First-principles data

| Compound | Symmetry | System | Method | Remark | Total magnetic moment in charge state 0 [Bohr magnetons] | Total magnetic moment in charge state -1 [Bohr magnetons] |
|---|---|---|---|---|---|---|
| α-quartz silicon(IV) oxide | P3221 | F_i center | HSE06 hybrid DFT | F_i can rearrange into a lower defect | 1 | 0 |